- Ag2ZnSiTe4 (space group I-42m): HSE06 with spin–orbit coupling Seebeck tensor component Saa at 600 K without doping -362 μV/K, Seebeck tensor component Saa at 900 K without doping -252 μV/K, Seebeck coefficient Sc of the undoped material at 600 K -317 μV/K, Seebeck coefficient Sc of the undoped material at 900 K -178 μV/K
- manganese cobalt silicide Mn3Co3Si2 (space group R3m), (11-20)-oriented surface, 9.8 Å film: PBEsol (remark: doubtful: the cells may be in different spin or electronic states, so their differences needn't come from the stated change) magnetic moment per atom 0.8 μB/atom